r²SCAN gives YInO3 (P63cm) a mean coefficient of linear thermal expansion at 100 K of 2.3 ppm/°C, a mean coefficient of linear thermal expansion at 200 K of 5.3 ppm/°C, a mean coefficient of linear thermal expansion at room temperature of 6.8 ppm/°C, a mean coefficient of linear thermal expansion at 400 K of 7.5 ppm/°C, a mean coefficient of linear thermal expansion at 500 K of 7.8 ppm/°C and a mean coefficient of linear thermal expansion at 700 K of 8.2 ppm/°C.
r²SCAN gives Ti2Nb5Rh (Pbam) an average volume per atom of 17.1 Å3/atom.
r2SCAN+rVV10 gives Mn3PtS8 (R-3m) an enthalpy of formation of -0.69 eV atom⁻¹.
r2SCAN+rVV10 gives RbLiAcCl5 (C2/c) a dNN(Li–Cl) of 2.36 angstrom, a dNN(Ac–Cl) of 2.87 angstrom and a dNN(Rb–Cl) of 3.20 angstrom.
r²SCAN predicts that CdThV2O8 (I-4m2) has a mean Bader basin volume V_Bader of Cd of 14.0 Å³, a mean Bader basin volume V_Bader of Th of 16.9 Å³, a mean Bader basin volume V_Bader of V of 7.5 Å³ and a mean Bader basin volume V_Bader of O of 15.2 Å³.
r2SCAN+rVV10 gives the point defect V_Nb⁰ in NbSbF10 (P-1) (Nb-rich limit) a formation energy before geometry optimization of 24.18 eV and a ΔM_tot of 1 Bohr magnetons.
r2SCAN+rVV10 gives C2H5NO (R3c) an electron effective mass for density of states calculations of 2.3 m₀, an effective density of states in the conduction band at room temperature of 8.7e+19 per cm³, an energy difference between the first and second conduction bands of 0.21 eV, a mh of 7.4 m₀, a DOS effective mass m*_DOS (holes) of 8.2 m₀ and a valence-band effective DOS at room temperature of 5.9e+20 per cm³.
GGA-PBEsol gives Mg2HgZnSeTe3 (Amm2) (remark: doubtful) a direction-averaged hole mass mh (harmonic mean) of 0.188 m₀.